Calculated properties

We ran r2SCAN+rVV10 on CsBiSb (C2/m, no. 12) and found that its cell volume V is 539.9 Å³, its number of formula units Z is 4 and its volume per atom is 44.99 Å³.
When GaAl3As4 (P3m1, no. 156) is calculated with DFT-LDA, the cell volume V is 178.3 Å³ and the number of formula units Z is 1.
When Tl4Sr8AlNb10ReO40 (P4/m, no. 83) is calculated with r2SCANh, the cell volume V is 919.0 Å³ and the number of formula units Z is 1.
We ran DFT (PBE) on MgZnSc4N4F4 (F-43m, no. 216) and found that its cell volume V is 744.4 Å³ and its number of formula units Z is 4.
When alpha-Ti (P63/mmc, no. 194) is calculated with GFN1-xTB (tight binding), the cell volume V (2 atoms) is 36.52 Å³ and the volume per atom is 18.26 Å³.
We ran r2SCAN+D4 on α-HfNI and found that its cell volume V (Z = 2) is 144.8 Å³.
We ran vdW-DF-cx on NbF5 (C2/m, no. 12) and found that its cell volume V is 745.4 Å³, its number of atoms in the cell is 48 and its volume per atom is 15.53 Å³.
When Zr2TiSnS2Se6 (P1, no. 1) is calculated with HSE06+D3(BJ), the cell volume V (12 atoms) is 273.8 Å³ and the volume per atom is 22.82 Å³.
When Bi3ZnN (Pm-3m, no. 221) is calculated with DFT (PBE), the cell volume V (Z = 1) is 122.1 Å³.
We ran r2SCAN+rVV10 on C8H14O12Sr2 (P21/c) and found that its cell volume V (72 atoms) is 673.2 Å³.
We ran PET-OMat-S (machine-learned potential) on Rh4CuNiAl6 (C2/m, no. 12) and found that its cell volume V (Z = 2) is 319.5 Å³.
We ran revTPSS on K2GeCl6 (I4/m) and found that its cell volume V is 470.4 Å³ and its number of atoms in the cell is 18.